DFT results

At the WC level, cubic YNbO₄ [F4̄3m] shows a lowest zone-center optical phonon frequency (negative if imaginary) of 47.68 cm-1.
According to DFT-r2SCAN, tetragonal YCu₄Zn₂ [I4/mmm] has a lowest zone-center optical phonon frequency (negative if imaginary) of 101.8 cm-1.
According to DFT-PBEsol, Y2Sc3AgSe8 [R3m] has a lowest zone-center optical phonon frequency (negative if imaginary) of 50.44 cm-1.
At the DFT-PBEsol level, hexagonal KBC [P6̄m2] shows a lowest zone-center optical phonon frequency (negative if imaginary) of 167.4 cm-1.
According to DFT (LDA), zinc-blende AlSb (+0.75% shear strain between [110] and [001]) has a lowest zone-center optical phonon frequency (negative if imaginary) of 315.4 cm-1.
According to PET-OMAD-S (machine-learned potential), monoclinic InSbS₄ [C2/m] has a lowest zone-center optical phonon frequency (negative if imaginary) of 65.46 cm-1.
At the PET-MAD-S 1.6 (machine-learned potential) level, cubic GaVO₄ [Fd3̄m] shows a lowest zone-center optical phonon frequency (negative if imaginary) of 122.4 cm-1.
At the DFT-PBEsol level, cubic ordered Mg₀.₅Cd₀.₅Cu [Fm3̄m] shows a lowest zone-center optical phonon frequency (negative if imaginary) of 113.3 cm-1, a dimensionless electron–phonon coupling λel-ph of 0.295 and a conduction-electron mean free path at 300 K of 18.92 nm.
According to MACE-MPA-0 (machine-learned potential), Pb4CdSe2Te3 [R3m] has a lowest zone-center optical phonon frequency (negative if imaginary) of 26.44 cm-1.
At the DFT-PBEsol level, orthorhombic Sr₂MgBi₂ [Cmc2₁] shows a lowest zone-center optical phonon frequency (negative if imaginary) of 44.94 cm-1, a Tr(κL)/3 at 300 K of 1.158 W m⁻¹ K⁻¹ and an average κL at 300 K (isotopically pure) of 1.163 W m⁻¹ K⁻¹.
According to DFT-r2SCAN, CdAl4As4S [R3m] has a lowest zone-center optical phonon frequency (negative if imaginary) of 41.70 cm-1, an average electronic part of the relative permittivity of 7.671 and a n∞ (orientational average) of 2.770.
At the rev-vdW-DF2 level, r-BN [R3m] (at 4.5 GPa) shows a lowest zone-center optical phonon frequency (negative if imaginary) of 716.9 cm-1 and a c-axis lattice thermal conductivity at 300 K of 26.93 W m⁻¹ K⁻¹. Experiment gives BN (hexagonal (α-BN), P63/mmc) at ambient pressure a thermal conductivity of 2.9 W/(m K) (along c).
According to DFT-PBEsol, rhombohedral ordered PbS₀.₂₅Se₀.₅Te₀.₂₅ [R3m] (+1.5% biaxial strain in the (11-20) plane) has a lowest zone-center optical phonon frequency (negative if imaginary) of 19.74 cm-1.
According to PET-MAD-S 1.6 (machine-learned potential), cubic GaAl₆BN₈ [F4̄3m] has a lowest zone-center optical phonon frequency (negative if imaginary) of 194.1 cm-1, a Tr(κL)/3 at 300 K of 38.94 W m⁻¹ K⁻¹ and an average κL at 300 K (isotopically pure) of 39.83 W m⁻¹ K⁻¹.
According to PET-MAD-S 1.6 (machine-learned potential), triclinic Au₂ZnGeTe₂Se₂ [P1] has a lowest zone-center optical phonon frequency (negative if imaginary) of 33.75 cm-1.
According to DFT-PBEsol, rhombohedral MgAl₂SnO₆ [R3] (+0.5% biaxial strain in the (0001) plane) has a lowest zone-center optical phonon frequency (negative if imaginary) of 213.9 cm-1, an average electronic part of the relative permittivity of 3.736, a n∞ (orientational average) of 1.933 and a linear birefringence (e-ray index minus o-ray index) of -0.048.